Simulation summary

When monoclinic La3VO5(OH)3 [P2_1/m] is calculated with r²SCAN+U, the valence band effective density of states Nv at 300 K is 1.8e+21 cm^-3, the splitting between the top valence band and the next same-spin band is 0.00 eV and the splitting between the highest spin-up and highest spin-down valence states is 1.85 eV.